Task: estimate the DFT (PBE) result for Pb2Nb2O7 (space group Fd-3m).
Answer: cell volume V 1262 Å³ and number of atoms in the cell 88

Q: What does r2SCAN+rVV10 give for HfLiS2 (space group P-3m1, trigonal)?
A: The cell volume V (Z = 1) is 68.36 Å³.

Q: What does r2SCAN+rVV10 give for W4Sb3As3Te2Se6 (space group P3)?
A: The cell volume V (Z = 1) is 469.1 Å³.

Q: What does DFT (PBEsol) give for ZnRh4Hf2Sc (space group R-3m, rhombohedral)?
A: The cell volume V (hexagonal axes, 24 atoms) is 377.6 Å³.

Task: estimate the PBE+U result for SrPbSn2O6 (space group Pmm2).
Answer: cell volume V (Z = 1) 141.1 Å³ and volume per atom 14.11 Å³

Q: What does r2SCAN meta-GGA give for Si3CSn2 (space group Cm, monoclinic)?
A: The cell volume V is 244.2 Å³, the number of atoms in the cell is 12 and the volume per atom is 20.35 Å³.

Task: estimate the DFT (PBEsol) result for WSiC2 (space group P6_3mc, hexagonal).
Answer: cell volume V (Z = 2) 92.36 Å³

Q: What does r2SCAN meta-GGA give for NaCoGeO4 (space group P2/m)?
A: The cell volume V is 76.93 Å³ and the number of atoms in the cell is 7.